Calculated properties

- Al4SbAs3 in P21: HSE03 (remark: doubtful: it includes the strain energy of another functional's geometry) mixing enthalpy with respect to Pa-3 AlAs and Pa-3 AlSb 20.61 meV/atom